We ran DFT-r2SCAN on Sc3GaN4 in C2/m and found that its D_calc is 4.915 g/cm³, its average nearest-neighbor distance is 2.198 Å, its lattice constant a is 10.38 Å, its cell parameter along the b axis is 3.143 Å, its c is 5.470 Å and its β (conventional cell) is 99.11 degrees.